[r2SCAN] Ti8Si (I4/mmm): energy above hull = 78 meV/atom, cohesive energy = 4.84 eV/atom, states at Fermi level = 1.28 per eV per atom, unenhanced Sommerfeld coefficient = 27.09 mJ/(mol K²), density = 4.61 g/cm³
[r2SCAN] LaCuO3 (Ama2): isochoric heat capacity (50 K) = 16.0 J/(mol K), isochoric heat capacity (100 K) = 43.0 J/(mol K), isochoric heat capacity (200 K) = 80.0 J/(mol K), isochoric heat capacity (298 K) = 98.5 J/(mol K), isochoric heat capacity (600 K) = 117.0 J/(mol K), isochoric heat capacity (1000 K) = 122.0 J/(mol K)
[r2SCAN] Cu3Ag (C2/c): energy above hull = 101 meV/atom, cohesive energy = 3.54 eV/atom, states at Fermi level = 0.28 per eV per atom, unenhanced Sommerfeld coefficient = 2.68 mJ/(mol K²), density = 9.55 g/cm³
[PBEsol+DMFT] Mo2Ta2C3 (C2/m): electronic heat capacity coefficient γ = 7.252 mJ/(mol K²)
[PBEsol+DMFT] Sr6FeCoC8 (P-1): electronic heat capacity coefficient γ = 45.50 mJ/(mol K²)
[r2SCAN] FeCoP (P-62m): energy above hull = 15 meV/atom, cohesive energy = 4.68 eV/atom, states at Fermi level = 0.46 per eV per atom, unenhanced Sommerfeld coefficient = 3.27 mJ/(mol K²), density = 7.50 g/cm³
[PET-OMAD-S (machine-learned potential)] TiCoBi (F-43m): lowest optical phonon at the zone centre (negative if imaginary) = 207.8 cm⁻¹, mean linear thermal expansion coefficient at 300 K = 8.872 10⁻⁶/K, mean Grüneisen parameter at 300 K = 1.574, heat capacity at constant pressure at 300 K = 70.62 J/(mol K), entropy at 298.15 K = 95.73 J/(mol K)
[r2SCAN] HfAuZn11 (C2/m): energy above hull = 32 meV/atom, cohesive energy = 2.13 eV/atom, states at Fermi level = 0.21 per eV per atom, unenhanced Sommerfeld coefficient = 6.5 mJ/(mol K²), density = 9.39 g/cm³, formation energy with spin-orbit coupling = -0.132 eV/atom
[PBEsol+DMFT] PdAu4Sn (C2/m), +0.75% biaxial strain in the (010) plane: electronic heat capacity coefficient γ = 4.446 mJ/(mol K²)
[r2SCAN] Pt-alloyed NiSn (Pt site fraction 1/10 on the Ni sublattice): volume change on forming from the elements = -9.94 %, heat of formation = -0.312 eV/atom, energy above competing phases = 0.00070 eV/atom
[r2SCAN] RuIn2 (Fddd): lowest optical phonon at the zone centre (negative if imaginary) = 41.99 cm⁻¹, mean linear thermal expansion coefficient at 300 K = 12.84 10⁻⁶/K, mean Grüneisen parameter at 300 K = 2.244, heat capacity at constant pressure at 300 K = 74.07 J/(mol K), entropy at 298.15 K = 114.12 J/(mol K)
[PBEsol+DMFT] Mg6YSc3Co4 (Cm): electronic heat capacity coefficient γ = 30.80 mJ/(mol K²)
[harmonic phonons (r2SCAN+U, with PBEsol+U's Born charges)] RbMoO(PO4)Cl (P4/nmm): ratio of the lowest phonon gap's upper edge to its lower (1 if there is no gap) by r2SCAN+U = 1.17, zero-point energy by r2SCAN+U = 73.8 meV per atom, vibrational entropy at 298 K by r2SCAN+U = 216.0 J/(mol K), harmonic heat capacity at 298 K by r2SCAN+U = 163.8 J/(mol K)
[r2SCAN] Y2Co2Sn (C2/c): energy above hull = 136 meV/atom, cohesive energy = 4.56 eV/atom, states at Fermi level = 0.45 per eV per atom, unenhanced Sommerfeld coefficient = 5.35 mJ/(mol K²), density = 6.79 g/cm³, formation energy with spin-orbit coupling = -0.367 eV/atom
[r2SCAN] WRhPt3 (C2/c): energy above hull = 34 meV/atom, cohesive energy = 6.33 eV/atom, states at Fermi level = 0.84 per eV per atom, unenhanced Sommerfeld coefficient = 9.90 mJ/(mol K²), density = 19.4 g/cm³, formation energy with spin-orbit coupling = -0.233 eV/atom
[r2SCAN] Ag2Mn2AlS6 (C2/m): isochoric heat capacity (50 K) = 70 J/(mol K), isochoric heat capacity (100 K) = 151 J/(mol K), isochoric heat capacity (200 K) = 228 J/(mol K), isochoric heat capacity (298 K) = 251 J/(mol K), isochoric heat capacity (600 K) = 268 J/(mol K), isochoric heat capacity (1000 K) = 272 J/(mol K)